DFT results

r2SCAN meta-GGA run on Cd2HgS2Te (P3m1) finished: cell volume (Z = 1) = 171.8 Å³